| Formula | Symmetry | Functional | Remark | Result |
|---|---|---|---|---|
| triclinic Ag13Zn2 | P-1, #2 | r2SCAN+rVV10 | - | volume of the conventional unit cell 253.1 Å³; number of atoms in the cell 15 |
| orthorhombic GaAlSe3 | Pnma, #62 | r2SCAN+rVV10 | - | volume of the conventional unit cell (Z = 4) 477.8 Å³ |
| monoclinic V11MnB6C2 | P2/m, #10 | DFT (PBE) | - | volume of the conventional unit cell 191.4 Å³; number of atoms in the cell 20 |
| RuTiCN | P63mc | PET-OMAD-S (machine-learned potential) | - | volume of the conventional unit cell (8 atoms) 79.73 Å³ |
| trigonal Hf4ZrS2Se8 | P-3m1, #164 | PBE+D3(BJ) | - | volume of the conventional unit cell 355.5 Å³; number of atoms in the cell 15 |
| Am3Si4 | Immm | r2SCAN meta-GGA | - | volume of the conventional unit cell 305.8 Å³; number of atoms in the cell 14 |
| cubic Au3Sn | Fm-3m, #225 | HSE06 hybrid DFT | - | volume of the conventional unit cell (Z = 4) 306.8 Å³ |
| monoclinic C4Br2F6Te | C2/c, #15 | r2SCAN+D3(BJ) | - | volume of the conventional unit cell (Z = 4) 955.0 Å³ |
| tetragonal Ca3SnS4 | P4/mmm, #123 | r2SCAN meta-GGA | - | volume of the conventional unit cell 188.6 Å³; number of atoms in the cell 8; volume per atom 23.57 Å³ |
| orthorhombic VOsSi | Pnma, #62 | r2SCAN meta-GGA | - | volume of the conventional unit cell (Z = 4) 166.4 Å³; volume per atom 13.87 Å³ |
| tetragonal Sm4Mn2Sb3O4 | I4/mmm, #139 | r2SCAN meta-GGA | - | volume of the conventional unit cell (26 atoms) 534.8 Å³; volume per atom 20.57 Å³ |
| monoclinic La2TeSeS | P2/m, #10 | HSE06+D3(BJ) | - | volume of the conventional unit cell (10 atoms) 317.4 Å³ |
| PdSn6 | P4/mmm | r2SCAN meta-GGA | - | volume of the conventional unit cell (7 atoms) 177.8 Å³ |
| ZnZrPbO5 | P-1 | r2SCAN meta-GGA | - | volume of the conventional unit cell 206.1 Å³; number of formula units Z 2; volume per atom 12.88 Å³ |
| ZnCdO2 | P4/mmm | PET-OMat-S (machine-learned potential) | - | volume of the conventional unit cell 48.62 Å³; number of atoms in the cell 4 |
| rhombohedral VMo2MnB8 | R3m, #160 | r2SCAN meta-GGA | - | volume of the conventional unit cell (hexagonal axes, 36 atoms) 303.1 Å³ |
| cubic ZrFe4Pd | F-43m, #216 | DFT (PBEsol) | - | volume of the conventional unit cell 311.3 Å³; number of atoms in the cell 24 |
| trigonal RuNb3C2N2 | P3m1, #156 | HSE06 hybrid DFT | - | volume of the conventional unit cell (Z = 1) 85.72 Å³; volume per atom 10.71 Å³ |
| tetragonal BaCuGe3 | I4mm, #107 | DFT (PBEsol) | - | volume of the conventional unit cell (Z = 2) 204.8 Å³ |
| tetragonal CaMgLi | I4mm, #107 | DFT-LDA | - | volume of the conventional unit cell 152.6 Å³; number of formula units Z 2 |
| TeP2O6ClF | P3 | SevenNet-0+D3(BJ) (machine-learned potential) | - | volume of the conventional unit cell (11 atoms) 191.0 Å³ |
| tetragonal HgPbSe2 | P-4m2, #115 | DFT-LDA | - | volume of the conventional unit cell (Z = 1) 129.4 Å³; volume per atom 32.36 Å³ |
| tetragonal Ru5Ni | P4/mmm, #123 | HSE06 hybrid DFT | - | volume of the conventional unit cell 77.05 Å³; number of formula units Z 1 |
| rhombohedral ordered Ga0.5In0.5 | R-3m, #166 | PET-OMAD-S (machine-learned potential) | doubtful: it relaxed to a cell whose proportions differ from the given one's by over 8% | volume of the conventional unit cell (hexagonal axes, 6 atoms) 132.5 Å³; volume per atom 22.08 Å³ |
| gallium antimonide | - | PET-OMAD-S (machine-learned potential) | - | volume of the conventional unit cell 228.1 Å³; number of formula units Z 4 |
| hexagonal Dy3Ga2Sn3 | P-62m, #189 | r2SCAN meta-GGA | - | volume of the conventional unit cell 194.9 Å³; number of formula units Z 1 |
| high-temperature clinoenstatite (magnesium metasilicate) | - | rigid-ion Morse (force field) | - | volume of the conventional unit cell 441.7 Å³; number of atoms in the cell 40; volume per atom 11.04 Å³ |
| orthorhombic NbFeP | Pnma, #62 | MACE-MPA-0 (machine-learned potential) | - | volume of the conventional unit cell 154.2 Å³; number of atoms in the cell 12 |
| rhombohedral RhSb3S8 | R-3m, #166 | rev-vdW-DF2 | - | volume of the conventional unit cell (hexagonal axes, 36 atoms) 787.7 Å³ |
| SrSn2Br6·5H2O | C2/c | r2SCAN+rVV10 | - | volume of the conventional unit cell (Z = 4) 1580 Å³ |
| rhombohedral In2Ga5P3As4 | R3m, #160 | SCAN+rVV10 | - | volume of the conventional unit cell (hexagonal axes, Z = 3) 966.9 Å³ |
| tetragonal HfFeAl5 | P4/mmm, #123 | r2SCAN meta-GGA | - | volume of the conventional unit cell 111.9 Å³; number of formula units Z 1; volume per atom 15.99 Å³ |